According to r²SCAN, Mn8Rh in I4/mmm, No. 139 has a unit cell volume (Z = 2) of 254.7 Å³.